First-principles data

Calculations on AgBiSn2Se4 (C2/m) with HSE06 yield a computed least direct gap of 0.49 eV.